DFT results

Compound  Space group  Method  Result  observed
C4H13GaN2  P-1  r2SCAN+rVV10  electron mass (at 18° from [110]) 0.65 m_e; electron mass (at 18° from the normal to the ab plane) 0.72 m_e; electron mass (at 22° from [1−1−1]) 0.78 m_e  -
Lu2O3  R-3c  r²SCAN  electron mass (in the ab plane) 0.44 m_e; electron mass (along c) 0.40 m_e  -
SrSnWO6  P-31c  r²SCAN  electron mass (in the ab plane) 0.59 m_e; electron mass (along c) 17 m_e  -
3R-MoSe2  -  r2SCAN+rVV10  electron mass (in the ab plane) 0.73 m_e; electron mass (along c) 0.58 m_e  MoSe2 (P63/mmc): electron mass = 0.8 m_e (monolayer)
Rb2Zn2TeO6  C2/m  r²SCAN  electron mass (at 6° from the normal to the ab plane) 0.51 m_e; electron mass (across that direction) 0.37 m_e  -
Rb2GdYTe4  P-3m1  r2SCAN+rVV10  electron mass (in the ab plane) 0.57 m_e; electron mass (along c) 0.76 m_e  -
C16H36Ag2N4O5  C2  r2SCAN+rVV10  electron mass (along b) 1.3 m_e; electron mass (normal to the ab plane) 1.4 m_e; electron mass (along a) 12 m_e  -
Na3Ag3As2  R-3m  r²SCAN  electron mass (in the ab plane) 0.14 m_e; electron mass (along c) 1.9 m_e  -
K7Au3O2  I4/mmm  r²SCAN  electron mass (in the ab plane) 0.40 m_e; electron mass (along c) 7.5 m_e  -
C20H13N3OS  P-1  r2SCAN+rVV10  electron mass (at 22° from b) 4.1 m_e; electron mass (at 9° from [1−1−1]) 9.6 m_e; electron mass (at 11° from [101]) 21 m_e  -
Ba(H2Se)(SeH)2  Pmc21  r2SCAN+rVV10  electron mass (along b) 0.56 m_e; electron mass (along a) 0.69 m_e; electron mass (along c) 1.2 m_e  -
BaTe3O8  C2/c  r²SCAN  electron mass (at 9° from the normal to the bc plane) 0.43 m_e; electron mass (at 9° from c) 1.1 m_e; electron mass (along b) 1.4 m_e  -
CaZn(CO3)2  R-3  r²SCAN  electron mass (in the ab plane) 0.82 m_e; electron mass (along c) 2.2 m_e  -
MnCrNbO6  P42nm  r2SCAN+U  electron mass (in the ab plane) 1.2 m_e; electron mass (along c) 5.8 m_e  -
Rb4La3BiS8  R-3m  r2SCAN+rVV10  electron mass (in the ab plane) 0.83 m_e; electron mass (along c) 0.75 m_e  -
Gd2Ge2O7  P1  r²SCAN  electron mass (at 22° from [1−11]) 2.6 m_e; electron mass (at 19° from [111]) 2.9 m_e; electron mass (at 13° from [10−1]) 3.3 m_e  -
Li2MgNpSe4  P2/m  r²SCAN  electron mass (along b) 4.0 m_e; electron mass (at 14° from [10−1]) 36 m_e  -
MnCr2TeO8  Cmmm  r2SCAN+U  electron mass (along c) 0.59 m_e; electron mass (along b) 0.76 m_e  -
orthorhombic HoCrO3  -  r2SCAN+U  electron mass (along a) 1.2 m_e; electron mass (along c) 1.2 m_e; electron mass (along b) 1.7 m_e  -
C10H14F6N2O4V2  P-1  r2SCAN+rVV10  electron mass (at 2° from a) 1.4 m_e; electron mass (at 15° from b) 16 m_e; electron mass (at 15° from the normal to the ab plane) 34 m_e  -
Lu2WO6  C2/c  r²SCAN  electron mass (at 24° from c) 3.3 m_e; electron mass (at 23° from [101]) 7.3 m_e; electron mass (along b) 16 m_e  -
AmIBr  Pnma  r2SCAN+rVV10  electron mass (along b) 0.46 m_e; electron mass (along a) 0.48 m_e; electron mass (along c) 0.53 m_e  -
Rb2TcO4  Pnma  r²SCAN  electron mass (along b) 3.3 m_e; electron mass (along a) 8.4 m_e; electron mass (along c) 14 m_e  -
KCaCoCl5  C2/c  r2SCAN+U+rVV10  electron mass (at 4° from the normal to the ab plane) 43 m_e  -
S  P3221  r2SCAN+rVV10  electron mass (in the ab plane) 1.6 m_e; electron mass (along c) 0.37 m_e  -
Mn3FeO8  P63mc  r2SCAN+U  electron mass (in the ab plane) 6.3 m_e; electron mass (along c) 36 m_e  -
FrVOCl4  C2  r2SCAN+U+rVV10  electron mass (at 3° from c) 2.6 m_e; electron mass (along b) 12 m_e; electron mass (at 3° from the normal to the bc plane) 38 m_e  -
Li3MnFe2(BO3)3  P1  r2SCAN+U  electron mass (at 11° from the normal to the bc plane) 0.47 m_e; electron mass (at 10° from b) 0.78 m_e; electron mass (at 11° from the normal to the ab plane) 0.86 m_e  -
Cs2ReO3Cl3  Pnma  r2SCAN+rVV10  electron mass (along b) 3.2 m_e  -
K2UPu2Se6  C2/m  r2SCAN+rVV10  electron mass (along b) 1.8 m_e; electron mass (along a) 2.3 m_e  -
RbKBeI4  P21/m  r2SCAN+rVV10  electron mass (at 13° from c) 0.34 m_e; electron mass (along b) 0.43 m_e; electron mass (at 13° from the normal to the bc plane) 0.50 m_e  -
RbGaH2AsO4F3  C2/c  r²SCAN  electron mass (at 18° from a) 0.53 m_e; electron mass (along b) 0.56 m_e; electron mass (at 18° from the normal to the ab plane) 0.60 m_e  -